Task: estimate the r2SCAN result for ordered LaSn<sub>2.5</sub>Ge<sub>0.5</sub> in I4mm.
Answer: resistivity times mean free path along worst axis 32.3 ×10⁻¹⁶ Ω m²

Q: What does r2SCAN give for the 57Fe Mössbauer parameters of Ti<sub>4</sub>Fe<sub>5</sub>Al in P4/mmm?
A: The mean isomer shift against α-iron is -0.18 mm/s.

Q: What does PBEsol give for Na substituting for Rb in Cs3RbBr4 in I4/mmm (1 in 5)?
A: The substitution energy is 0.8 eV.

Task: estimate the HSE06 result for Y2TeSeS in C2/m, #12.
Answer: computed least direct gap 2.72 eV, computed band gap with spin-orbit coupling 2.42 eV and computed least direct gap with spin-orbit coupling 2.63 eV

Q: What does r2SCAN give for Y<sub>5</sub>SbBi<sub>4</sub> in I4/m?
A: The volume is 31 Å³ per atom.

Task: estimate the r2SCAN result for CeYN<sub>2</sub> in R-3m.
Answer: volume 16 Å³ per atom

Task: estimate the r2SCAN + SOC result for C<sub>10</sub>H<sub>16</sub>BrCuN<sub>4</sub>S<sub>2</sub> in C2/c.
Answer: valence spin splitting 0.00 meV, valence spin splitting coefficient α 0.00 eV Å, conduction spin splitting 0.00 meV and conduction spin splitting coefficient α 0.00 eV Å

Task: estimate the PBEsol result for K<sub>2</sub>Te<sub>5</sub> in C2/m.
Answer: volume 36 Å³ per atom

Task: estimate the r2SCAN result for Ca<sub>2</sub>ZnF<sub>6</sub> in P2<sub>1</sub>/c.
Answer: bulk modulus 38 GPa

Q: What does LDA give for Mn<sub>4</sub>RhPt in F-43m (remark: not the ground state)?
A: The density of states within about 0.2 eV of the Fermi level is 1.744 states/eV per atom, the spin polarisation near the Fermi level is 33.55 % and the largest spin moment on one atom is 0.746 μB.

Q: What does r2SCAN give for Au6Ga2Sn in C2/m?
A: The colour CIELAB (L*) is 89, the colour CIELAB (a*) is -1, the colour CIELAB (b*) is 5 and the colour CIELAB (C*) is 5.

Task: estimate the r2SCAN+rVV10 with dielectric-dependent hybrid r2SCAN band edges result for hexagonal InN (10-10) on cubic Ge (111) (remark: this method missed its lab check).
Answer: conduction offset (film less substrate) -1.06 eV

Q: What does r2SCAN give for Zr3RhPtAuZn3 in P-6?
A: The reflectance (450 nm) is 54 %, the reflectance (550 nm) is 58 %, the reflectance (633 nm) is 57 % and the reflectance (650 nm) is 56 %.

Task: estimate the r2SCAN + SOC result for Cs<sub>3</sub>YTa<sub>2</sub>O<sub>8</sub> in P-3m1.
Answer: valence spin splitting 0.00 meV, valence spin splitting coefficient α 0.00 eV Å, conduction spin splitting 0.00 meV and conduction spin splitting coefficient α 0.00 eV Å

Q: What does r2SCAN+rVV10 give for BaMgAs<sub>2</sub> in Fmm2 (remark: has imaginary modes; without LO-TO splitting)?
A: The highest zone-center phonon is 333 cm⁻¹.

Task: estimate the r2SCAN result for Rb2Hf3OF12 in R-3m.
Answer: rms displacement at 298 K (F, c) 0.107 Å and rms displacement at 298 K (F, perpendicular to c) 0.103 Å

Q: What does r2SCAN+rVV10 give for Cd<sub>2</sub>SiTe<sub>4</sub> (100) in I-42m?
A: The surface energy is 0.4 J/m².

Q: What does r2SCAN+rVV10 give for amorphous Hf<sub>0.77</sub>La<sub>0.18</sub>Ba<sub>0.05</sub>O<sub>1.86</sub> (remark: a learned potential made the glass)?
A: The Cahill-Pohl minimum thermal conductivity at 300 K is 0.81 W/(m K), the Cahill-Pohl minimum thermal conductivity at high temperature is 0.89 W/(m K), the longitudinal speed of sound is 4.48 km/s and the transverse speed of sound is 2.31 km/s.

Task: estimate the r2SCAN result for BaNi<sub>3</sub>Sb<sub>2</sub> in C2/m.
Answer: reflectance (450 nm) 35 %, reflectance (550 nm) 39 %, reflectance (633 nm) 44 % and reflectance (650 nm) 44 %

Task: estimate the r2SCAN result for Nb<sub>2</sub>MoRu in Fm-3m.
Answer: density 9.82 g/cm³, energy above competing phases -31 meV/atom, cohesive energy 6.48 eV/atom and states at Fermi level 0.43 per eV per atom

Q: What does r2SCAN + SOC give for WO<sub>3</sub> in Pbcm?
A: The undoped conductivity over relaxation time (a, 900 K) is 0.00012 ×10¹⁸ per Ω m s, the undoped conductivity over relaxation time (b, 900 K) is 0.00095 ×10¹⁸ per Ω m s and the undoped conductivity over relaxation time (c, 900 K) is 0.0014 ×10¹⁸ per Ω m s.

Q: What does r2SCAN give for Zr<sub>6</sub>CoAl<sub>2</sub> in P-62m?
A: The computed band gap is 0.0 eV.

Task: estimate the r2SCAN+rVV10 result for SbOF<sub>3</sub> in Imma.
Answer: computed band gap 2.8 eV

Task: estimate the r2SCAN result for SrPd4In2 in I4/mcm.
Answer: mean Bader charge (Sr) 1.41 e, mean Bader charge (Pd) -0.60 e and mean Bader charge (In) 0.51 e